We ran BLYP on Ni7Ga (I4/mmm) (remark: doubtful: it includes the strain energy of another functional's geometry) and found that its ΔH<sub>f</sub> is -0.04 eV atom⁻¹.

We ran BEEF-vdW on Ga<sub>2</sub>Al<sub>2</sub>PAs<sub>3</sub> (R3m) and found that its ΔH<sub>f</sub> is -0.43 eV atom⁻¹.

When Cu<sub>3</sub>TaS<sub>2</sub>Te<sub>2</sub> (Cmm2) is calculated with r2SCAN, the ΔH<sub>f</sub> is -0.53 eV atom⁻¹.

We ran r2SCAN on tricobalt tetrasulfide (Fd-3m) and found that its ΔH<sub>f</sub> is -0.54 eV atom⁻¹. When it is measured, the formation enthalpy is -359.2 kJ/mol (298 K).

We ran r2SCAN+U on KFePaO<sub>5</sub> (C2/c) and found that its ΔH<sub>f</sub> is -2.54 eV atom⁻¹.

When Zr<sub>6</sub>Fe<sub>2</sub>Ag (Immm) is calculated with r2SCAN, the ΔH<sub>f</sub> is 0.04 eV atom⁻¹.

We ran r2SCAN on VBN<sub>2</sub> (R3m) and found that its ΔH<sub>f</sub> is -0.94 eV atom⁻¹.

When ScIn<sub>2</sub> (P6/mmm) is calculated with PBEsol, the ΔH<sub>f</sub> is -0.35 eV atom⁻¹.

When Ca2C2At (C2/c) is calculated with PET-MAD-S 1.6 (machine-learned potential), the ΔH<sub>f</sub> is -0.71 eV atom⁻¹.

When Na2Ga2OSe3 (C2) is calculated with HSE06, the ΔH<sub>f</sub> is -1.19 eV atom⁻¹.

We ran PBEsol on Sc8Bi3SbS4 (Fmm2) and found that its ΔH<sub>f</sub> is -1.32 eV atom⁻¹.

When Zr<sub>2</sub>N (I4<sub>1</sub>/amd) is calculated with PBEsol, the ΔH<sub>f</sub> is -1.38 eV atom⁻¹.